compound  space group  case  theory  remark  magnetic moment per atom [Bohr magnetons per atom]
ScRhGe  Pnma  -  r2SCAN  -  0.00
GdZnSn  P63/mmc  -  r2SCAN  -  0.00
Rb2LiPuBr6  P21/c, monoclinic  -  r2SCAN+rVV10  -  0.50
cubic inverse perovskite Ca3GeO  -  -  r2SCAN+rVV10  -  0.00
Ca24Hf3NbO32  P4/mmm, tetragonal  -  r2SCAN  the magnetic order is undecided  0.02
BaCaAl  I4mm, tetragonal  -  r2SCAN  -  0.00
Cs2RbNpF8  I-4m2, tetragonal  -  r2SCAN+U  -  0.17
Ti5WZn4  P4/mmm, tetragonal  -  r2SCAN  -  0.00
Na5W14O44  P-1, triclinic  -  r2SCAN+U  -  0.02
Sr12Co10O27  P1  -  r2SCAN+U  -  0.00
ordered V3Al0.5Ga0.5  P-4m2, tetragonal  -1% biaxial strain in the (001) plane  MS-PBEl  -  0.33
double perovskite Ba2NiMoO6  Fm-3m, cubic  -  r2SCAN+U  -  0.00
LiEuPSe4  Ama2  -  r2SCAN+rVV10  -  0.00
Sc5MnCo6  Immm, orthorhombic  -  r2SCAN  -  0.47
Li31Mg8Mn7N28  P1, triclinic  -  r2SCANh  the magnetic order is undecided  0.16
LiNiSn  Pnma, orthorhombic  -  r2SCAN  -  0.00